DFT results

Q: What does PET-MAD-S 1.6 (machine-learned potential) give for TaRuCN (P4/mmm)?
A: The conventional cell volume is 41.59 Å³, the number of formula units Z is 1 and the volume per atom is 10.40 Å³.

Q: What does r2SCAN meta-GGA give for Ti3TaCo4Al4 (Pmm2)?
A: The cell volume (12 atoms) is 163.5 Å³.

Task: estimate the MS2 result for HfNb$_3$S$_2$ (P4mm).
Answer: volume of the unit cell 106.4 Å³ and number of atoms in the cell 6

Q: What does r²SCAN+rVV10 give for PdAsP (P-1)?
A: The volume of the conventional unit cell (Z = 2) is 109.0 Å³.

Q: What does MACE-MPA-0 (machine-learned potential) give for In4AsN3 (P-43m)?
A: The cell volume is 149.4 Å³ and the number of atoms in the cell is 8.

Q: What does r2SCAN meta-GGA give for MnNi$_3$Ga (C2/c) (remark: doubtful)?
A: The cell volume V (Z = 4) is 232.3 Å³.

Task: estimate the r²SCAN+rVV10 result for CsTlF2 (P21/c).
Answer: volume of the unit cell (Z = 4) 381.8 Å³

Q: What does r2SCAN meta-GGA give for Mn$_2$ZnN (C2/m)?
A: The conventional cell volume (Z = 2) is 95.12 Å³.